formula & symmetry & theory & result \\
\hline
W$_6$Cu$_7$ & R$\bar{3}$m & DFT (PBEsol) & volume of the conventional unit cell (hexagonal axes) 509.9 Å³; number of formula units Z 3 \\
ZnPtSeO$_6$ & P$\bar{3}$1c & r2SCAN+rVV10 & volume of the conventional unit cell (Z = 2) 187.2 Å³ \\
Mg$_3$Zn$_3$S$_2$Se$_4$ & Cm & SevenNet-l3i5 (machine-learned potential) & volume of the conventional unit cell 578.4 Å³; number of formula units Z 2 \\
SrPt$_2$Sn$_2$ & C2/m & r2SCAN meta-GGA & volume of the conventional unit cell 240.2 Å³; number of atoms in the cell 10; volume per atom 24.02 Å³ \\